Simulation summary

formula & space group & system & theory & remark & result \\
\hline
SbAs2Se6 & C2/c & - & r2SCAN+rVV10 & - & mean Bader basin volume (Sb) 21.1 Å³; mean Bader basin volume (As) 19.1 Å³; mean Bader basin volume (Se) 28.1 Å³ \\
Bi2ZrCs2 & Ibam & - & r2SCAN+rVV10 & - & electrons per atom (filled shells, Cs 5p) 6.0; band centre from the valence band top (filled shells, Cs 5p) -9.69 eV; electrons per atom (filled shells, Zr 4d) 2.8; band centre from the valence band top (filled shells, Zr 4d) -1.67 eV; electrons per atom (filled shells, Bi 6s) 1.8; band centre from the valence band top (filled shells, Bi 6s) -10.26 eV \\
Co2ZnGe & Fm-3m & - & r²SCAN & - & reflectance (450 nm) 42 %; reflectance (550 nm) 50 %; reflectance (633 nm) 50 %; reflectance (650 nm) 50 % \\
Ni3Pt2(110) slab & I4/mmm & 7.6 Å film & optB88-vdW & - & density of states within about 0.2 eV of the Fermi level 1.711 states/eV per atom; spin polarisation near the Fermi level -55.69 %; largest spin moment on one atom 0.689 μB \\
AgHfZrPd & P4mm & - & HSE06 & - & density of states within about 0.4 eV of the Fermi level 0.392 states/eV per atom \\
SrHI3O9 & P21/c & - & HSE06, corrected for spin-orbit coupling & - & energy of formation -0.77 eV/atom \\
Co3CrTa2 & R-3m & - & r2SCAN + spin-orbit coupling & - & magnetic anisotropy constant -4.04 MJ/m³; magnetic anisotropy energy -0.50 meV per magnetic atom; spin magnetisation 0.80 T \\
In3Pt4La2Ge & P-4m2 & - & r²SCAN & - & resistivity times mean free path along worst axis 34.6 ×10⁻¹⁶ Ω m² \\
In2Te & P-3m1 & - & HSE06+D3 & - & computed band gap 0.00 eV \\
Mo3TiB4 & Pmm2 & - & r²SCAN & - & electron-phonon coupling constant λ 0.449; electrons' mean free path at 300 K 6.995 nm \\
WO(P2O7) & C2/m & (201) surface, ending in O over 2 O, P (out of OP), half a plane of W, O (out of OP), 2 O and O & r2SCAN+rVV10 & - & surface energy 1.03 J/m2 \\
CdAsP & I212121 & O substitutional on P (OP) & r2SCAN with HSE06 band edges & further charges may be stable & transition level above valence band (+1/-1) 1.07 eV; transition level below conduction band (+1/-1) 0.08 eV \\